Calculated properties

r2SCAN+rVV10 gives monoclinic V2TiSe6 [C2/m] a conventional cell volume of 387.0 Å³ and a number of atoms in the cell of 18.
rev-vdW-DF2 predicts that trigonal Zr3NaTe6 [P-31m] has a conventional cell volume of 314.2 Å³ and a number of atoms in the cell of 10.